Calculated properties

Q: What does r2SCAN give for rhombohedral Cd<sub>4</sub>CsP<sub>3</sub> (R-3m, #166)?
A: The volume of the conventional unit cell (hexagonal axes, Z = 3) is 631.6 Å³.

Task: estimate the AM05 result for Cr3Cu (Cmmm).
Answer: volume of the conventional unit cell (8 atoms) 88.91 Å³

Task: estimate the r2SCAN result for rhombohedral Ir<sub>3</sub>Os<sub>12</sub>La<sub>4</sub>As<sub>49</sub> (R3, #146).
Answer: volume of the conventional unit cell (hexagonal axes, Z = 3) 3823 Å³

Q: What does r2SCAN give for Cr (Im-3m)?
A: The volume of the conventional unit cell (2 atoms) is 22.42 Å³.

Task: estimate the r2SCAN+rVV10 result for NaBBr3 (P21/c).
Answer: volume of the conventional unit cell 483.8 Å³ and number of formula units Z 4

Task: estimate the MACE-MPA-0 (machine-learned potential) result for rhombohedral Si<sub>5</sub>GeSn<sub>4</sub> (R3m, #160).
Answer: volume of the conventional unit cell (hexagonal axes) 790.0 Å³ and number of formula units Z 3

Task: estimate the r2SCAN result for trigonal AlNi<sub>2</sub>Si<sub>2</sub> (P-3m1, #164).
Answer: volume of the conventional unit cell 62.55 Å³, number of formula units Z 1 and volume per atom 12.51 Å³

Q: What does PET-MAD-S 1.6 (machine-learned potential) give for hexagonal InPtLa (P-62m, #189)?
A: The volume of the conventional unit cell (9 atoms) is 215.0 Å³ and the volume per atom is 23.89 Å³.

Q: What does LDA give for trigonal Ge<sub>2</sub>Ga<sub>2</sub>S<sub>5</sub> (P-3m1, #164)?
A: The volume of the conventional unit cell (Z = 1) is 165.6 Å³.

Q: What does vdW-DF-cx give for hexagonal CuRbS (P6<sub>3</sub>/mmc, #194)?
A: The volume of the conventional unit cell is 136.7 Å³ and the number of atoms in the cell is 6.

Q: What does r2SCAN+U give for orthorhombic CuRbO (Cmcm, #63)?
A: The volume of the conventional unit cell (Z = 4) is 280.4 Å³ and the volume per atom is 23.37 Å³.

Q: What does r2SCAN give for tetragonal Hg<sub>4</sub>PbSe<sub>5</sub> (I-4m2, #119)?
A: The volume of the conventional unit cell is 631.0 Å³, the number of formula units Z is 2 and the volume per atom is 31.55 Å³.

Q: What does PBEsol give for monoclinic ReW<sub>2</sub>TaP<sub>4</sub> (C2, #5)?
A: The volume of the conventional unit cell is 230.3 Å³, the number of atoms in the cell is 16 and the volume per atom is 14.40 Å³.

Q: What does PBEsol give for tetragonal Al<sub>2</sub>SbBi (I-42d, #122)?
A: The volume of the conventional unit cell is 488.4 Å³ and the number of atoms in the cell is 16.

Task: estimate the r2SCAN result for Y2CoIrAl (Imm2).
Answer: volume of the conventional unit cell 195.6 Å³ and number of atoms in the cell 10

Q: What does HSE12s give for La2Zn2AlGa (Cm)?
A: The volume of the conventional unit cell is 279.3 Å³ and the number of atoms in the cell is 12.

Q: What does rev-vdW-DF2 give for monoclinic Ge<sub>2</sub>Sb<sub>2</sub>Se<sub>5</sub> (Cm, #8)?
A: The volume of the conventional unit cell is 489.9 Å³ and the number of atoms in the cell is 18.

Q: What does vdW-DF-cx give for monoclinic In<sub>2</sub>Li<sub>2</sub>SiSe<sub>6</sub> (Cc, #9)?
A: The volume of the conventional unit cell (Z = 4) is 1099 Å³.

Task: estimate the rev-vdW-DF2 result for orthorhombic TeSe<sub>2</sub> (Cmmm, #65).
Answer: volume of the conventional unit cell 178.3 Å³ and number of formula units Z 2

Q: What does PET-MAD-S 1.6 (machine-learned potential) give for tetragonal SnPbSSe (P4/mmm, #123)?
A: The volume of the conventional unit cell is 109.0 Å³ and the number of atoms in the cell is 4.

Task: estimate the rVV10 result for trigonal MoNbSe<sub>3</sub>Te (P3m1, #156).
Answer: volume of the conventional unit cell (Z = 1) 140.9 Å³

Task: estimate the MACE-MPA-0 (machine-learned potential) result for TaCs2OCl5 (I4mm).
Answer: volume of the conventional unit cell (18 atoms) 588.3 Å³

Task: estimate the PET-MAD-S 1.6 (machine-learned potential) result for Sn5PbC4Ge2 (P1).
Answer: volume of the conventional unit cell (Z = 1) 239.8 Å³

Task: estimate the Stillinger-Weber (force field) result for monoclinic Hg<sub>2</sub>Cd<sub>4</sub>Se<sub>5</sub>Te (Cm, #8).
Answer: volume of the conventional unit cell 689.5 Å³ and number of atoms in the cell 24

Task: estimate the r2SCAN result for Y4Pt3Hg (Pm).
Answer: volume of the conventional unit cell 184.0 Å³ and number of atoms in the cell 8

Task: estimate the PBEsol result for hexagonal PbGaLa (P6<sub>3</sub>/mmc, #194).
Answer: volume of the conventional unit cell (Z = 2) 160.3 Å³

Q: What does OFR2 give for tetragonal MgAuCa<sub>2</sub> (P4/mmm, #123)?
A: The volume of the conventional unit cell (4 atoms) is 102.0 Å³ and the volume per atom is 25.51 Å³.

Q: What does r2SCAN+rVV10 give for orthorhombic CuNiAl (Imma, #74)?
A: The volume of the conventional unit cell (12 atoms) is 146.0 Å³.

Q: What does r2SCAN give for tetragonal CdCaO<sub>2</sub> (I4<sub>1</sub>/amd, #141)?
A: The volume of the conventional unit cell (16 atoms) is 213.6 Å³.

Task: estimate the EAM (force field) result for trigonal NiCuFe<sub>2</sub> (P3m1, #156).
Answer: volume of the conventional unit cell 46.69 Å³ and number of atoms in the cell 4

Q: What does r2SCAN+rVV10 give for CoHfS3 (P21/m)?
A: The volume of the conventional unit cell is 1656 Å³, the number of atoms in the cell is 80 and the volume per atom is 20.70 Å³.

Q: What does SCAN give for trigonal Hf<sub>6</sub>CN (P312, #149)?
A: The volume of the conventional unit cell is 138.5 Å³ and the number of atoms in the cell is 8.